First-principles data

Fr2Pb(NO3)2Cl2 (I4_1/amd); r2SCAN meta-GGA; Pb 6s PDOS per atom integrated over occupied states 2.0; Pb 6s-band center vs. VBM (occupied states) -5.98 eV; Pb 6p PDOS per atom integrated over occupied states 0.9; Pb 6p-band center vs. VBM (occupied states) -3.16 eV; N 2p PDOS per atom integrated over occupied states 1.8; N 2p-band center vs. VBM (occupied states) -8.30 eV
BaSrTi2O6 (BST50) (P4mm), +1.6% equibiaxial strain in (001), other strain components zero; r2SCAN meta-GGA; strain energy Es 7.685 meV/atom; average in-plane normal stress (+ tensile, − compressive) 6.391 GPa
Nb3V4Fe2 (P-1); r2SCAN meta-GGA; Fermi-level density of states 0.79 per eV per atom
FeAl3 (iron trialuminide) (P4_2/mnm), 600 K; r2SCAN meta-GGA; cubic anharmonicity of the forces at classical thermal amplitudes as a percentage of the harmonic term 18; percentage of the inverse lifetime of heat-carrying phonons due to four-phonon collisions 9; percentage of κ_lat carried by phonon coherences 12
Sc6Ni5 (Immm), (1 2 3) surface, spin polarization neglected; r2SCAN meta-GGA; surface formation energy 1.43 J m⁻²
Co2GaB (P-6m2); r2SCAN meta-GGA; density ρ 8.10 g cm⁻³; atomisation energy per atom 4.68 eV atom⁻¹; DOS at the Fermi level 0.498 per eV per atom
Ga2AlN3 (Cmc2_1); r2SCAN meta-GGA; softest optical mode frequency at q = 0 (negative if unstable) 158.8 cm-1; mean phonon thermal conductivity κph at a temperature of 300 K 119.8 W/(m·K); isotopically pure lattice thermal conductivity κ_pure at 300 K, averaged over x, y and z 127.1 W/(m·K)
Sc4As3Se (Cmmm); GGA-PBEsol; formation energy -1.53 eV atom⁻¹
MnCuCo4Sn2 (P4/mmm), 1/1 superlattice; GGA-PBEsol; formation energy 0.04 eV atom⁻¹
Cs4PdAs2S8 (P-1); r2SCAN+rVV10; distance to the convex hull 0.0 meV/atom; atomisation energy per atom 3.44 eV atom⁻¹; density ρ 3.74 g cm⁻³
TmCuGe (P6_3mc), +1.2% strain applied along the [11-20] axis; HSE06 hybrid DFT; calculated VBM–CBM gap 0.00 eV
In2H2O2SeS (Pm); MACE-MPA-0 (machine-learned potential); formation energy -1.05 eV atom⁻¹
K2PuCl5 (Pnma); r2SCAN+rVV10; single-crystal elastic constant C11 34.2 GPa; single-crystal elastic constant C12 17.0 GPa; single-crystal elastic constant C13 11.7 GPa; single-crystal elastic constant C22 51.7 GPa; single-crystal elastic constant C23 20.9 GPa; single-crystal elastic constant C33 38.8 GPa
rock salt silver fluoride; vdW-DF-cx (remark: without LO-TO splitting); highest-frequency Γ mode without LO–TO splitting 191 cm-1; vs experiment: zone-centre TO phonon 5.1 THz (NaCl structure)
antimony replacing silicon at the sevenfold interface between CoSi2(001) and Si(001), areal density 1.69 × 10¹⁴ cm⁻²; HSE06 hybrid DFT (remark: a nearly equal site gives another shift; an idealized interface; the same calculation in r2SCAN failed its lab check); n-SBH shift relative to the undoped interface -0.04 eV
AlNbO4 (aluminum niobate) (I-4m2); PET-OMat-S (machine-learned potential); cell volume per atom 11.9 Å3/atom
Sr3ZnRu2O9 (P21/c); r2SCAN meta-GGA; distance to the convex hull 0.0 meV/atom; atomisation energy per atom 5.14 eV atom⁻¹; density ρ 6.11 g cm⁻³
MgIrSb (F-43m); r2SCAN meta-GGA; Fermi-level DOS projected onto Ir 5d orbitals (per eV per Ir atom) 0.73; Fermi-level DOS projected onto Sb 5s orbitals (per eV per Sb atom) 0.054; Fermi-level DOS projected onto Sb 5p orbitals (per eV per Sb atom) 0.63
Ge0.1Sb0.05Te0.19Se0.66 glass; r2SCAN with HSE06's shift (remark: a learned potential made the glass); n at 1550 nm 3.193
WVSe2Te2 (P3m1); HSE06 hybrid DFT (remark: doubtful: it includes the strain energy of another functional's geometry); formation energy -0.50 eV atom⁻¹
Ni2PtGa (P4/mmm); r2SCAN meta-GGA (remark: metallic, and in good metals electrons carry most of the heat); K/G 2.32; longitudinal wave velocity 5.12 km s⁻¹; transverse elastic wave velocity vt 2.68 km s⁻¹; Debye velocity 3.00 km s⁻¹; Debye temperature 385 K; lower limit of lattice thermal conductivity 1.1 W/(m·K)
Sc5IrIn4 (P4/mmm), (001) surface, ending in Sc over Ir; r2SCAN meta-GGA; electron work function 3.62 eV
Pr5GeSi2 (I4/mcm); r2SCAN meta-GGA; cell volume per atom 27.6 Å3/atom
Rb2TlCl5 (I4mm); r2SCAN meta-GGA; cell volume per atom 34.3 Å3/atom
Rb2NaTa3O9 (P-3m1); r2SCAN+D3(BJ)-ATM; formation energy -2.87 eV atom⁻¹
ScVO2(SeO3)2 (P2_1/c), interstitial Sc (Sc_i), under the most favorable growth conditions for the defect; r2SCAN with HSE06 band edges (remark: further charges may be stable); E_form (EF at midgap) 3.69 eV
Fe3Ca on amorphous ZrO2; r2SCAN with HSE06 band edges (remark: a learned potential made the glass; doubtful); p-type barrier height 4.375 eV
CeNi2Al3 (P6/mmm); HSE06+D3; cell volume per atom 15.8 Å3/atom
Tl2Np3SnS8 (R3m); r2SCAN+rVV10; formation energy -1.26 eV atom⁻¹
GaAl4N2As3 (I-4m2), at a pressure of 6 GPa; r2SCAN meta-GGA; calculated VBM–CBM gap 0.00 eV
orthorhombic calcium zirconate, substitutional Dy impurity at the Ca site (DyCa), under the most favorable growth conditions for the defect; r2SCAN with HSE06 band edges (remark: further charges may be stable); formation energy at the VBM for charge state +1 -4.49 eV
C14H15N5O (P-1); r2SCAN+rVV10; N 2p PDOS per atom integrated over occupied states 3.3; N 2p-band center vs. VBM (occupied states) -5.34 eV